Calculated properties

- monolayer bismuth oxyiodide contacted by molybdenum disilicide (110): r²SCAN+rVV10 with HSE06 band edges (remark: this method failed a lab check: a barrier's change between two contacts, against spectra) p-type Schottky barrier 2.646 eV